DFT results

## Ni2ZrMg (Fm-3m), +2.25% shear strain between [001] and [110]
PBEsol results
lowest zone-centre optic mode frequency (negative when imaginary): 110.4 cm⁻¹